Simulation summary

At the r2SCAN+rVV10 level, Ta4Fe3 [P6/mmm] shows a net magnetic moment of 4.76 μB per formula unit.
At the r²SCAN level, EuGaBS4 [P2] shows a net magnetic moment of 7.0 μB per formula unit.
At the r2SCAN+U level, orthorhombic Cs₄PuBr₆ [Cmce] shows a net magnetic moment of 6.00 μB per formula unit.
At the HSE level, Ir2B [P42/mnm] shows a net magnetic moment of 0.71 μB per formula unit.
At the BLYP level, orthorhombic VPd₂Au [Fmmm] shows a net magnetic moment of 0.00 μB per formula unit.
At the r²SCAN level, cubic Mg₄Re₂₅ [I4̄3m] shows a net magnetic moment of 0.00 μB per formula unit.
At the r²SCAN level, tetragonal Pd₅H₄ [I4/m] shows a net magnetic moment of 0.00 μB per formula unit.
At the LDA+U level, trigonal CrGa₂O₄ [P3̄m1] (remark: another spin order may be lower) shows a net magnetic moment of 3.45 μB per formula unit.
At the r²SCAN level, K2Pb2Ge2O9 [Cmcm] shows a net magnetic moment of 0.00 μB per formula unit.
At the r²SCAN level, Nb5B6 [Cmmm] shows a net magnetic moment of 0.00 μB per formula unit.
According to r²SCAN, rhombohedral YScC [R3] (remark: the magnetic order is undecided) has a net magnetic moment of 0.49 μB per formula unit.
At the HSE level, tetragonal Ba₃Sc₂O₅F₂ [I4mm] shows a net magnetic moment of 0.00 μB per formula unit.